DFT results

crystal	symmetry	functional	remark	result
IrPdSr4	C2/c	DFT (PBEsol)	-	unit cell volume (Z = 4) 746.7 Å³
F4In2Sn	I4/mmm	DFT-LDA	-	conventional cell volume 237.7 Å³; number of formula units Z 2; volume per atom 16.98 Å³
ZrTaW8	P-1	hybrid DFT (HSE06)	-	cell volume V (10 atoms) 164.2 Å³
PSe6Sr2Y	P-1	DFT (r2SCAN)	-	conventional cell volume (40 atoms) 1189 Å³; volume per atom 29.72 Å³
ZrO2	Pca21	DFT (PBEsol)	doubtful	cell volume V (12 atoms) 133.8 Å³
VB2O4	Pbcn	r2SCAN+U	-	unit cell volume (Z = 4) 283.6 Å³; volume per atom 10.13 Å³
thallium tantalum selenide (Tl3TaSe4)	I-43m	DFT (PBE)	-	cell volume 525.0 Å³; number of atoms in the cell 16
CsGeBiI6	P312	vdW-DF-C09	doubtful: it relaxed to a cell whose proportions differ from the given one's by over 8%	conventional cell volume (9 atoms) 421.0 Å³
Os2Ta	Pnma	DFT (PBE)	-	unit cell volume (Z = 4) 187.1 Å³
As2BaFeRh	I-4m2	SevenNet-0 (machine-learned potential)	-	unit-cell volume (Z = 2) 212.7 Å³
AgLi3H8N4	I-4	AM05	-	unit cell volume (Z = 2) 274.7 Å³; volume per atom 8.584 Å³
BrIrSe2	P21/c	r2SCAN+D4	-	cell volume (Z = 4) 359.8 Å³